First-principles data

compound & symmetry & case & functional & result \\
\hline
Nb2MoO8 & P1, #1 & p-type transport & r2SCAN + SOC & Seebeck coefficient α for a doping density of 1e+18/cm³ at 900 K 788 μV/K; Seebeck coefficient α for a doping density of 1e+19/cm³ at 900 K 590 μV/K; Seebeck coefficient α for a doping density of 1e+20/cm³ at 900 K 392 μV/K; Seebeck coefficient α for a doping density of 1e+21/cm³ at 900 K 199 μV/K \\
HfZr3S6 & C2/m & - & r2SCAN meta-GGA & elastic constant C11 158 GPa; elastic constant C12 41.8 GPa; elastic constant C13 58.6 GPa; elastic constant C22 165 GPa; elastic constant C23 60.4 GPa; elastic constant C33 133 GPa \\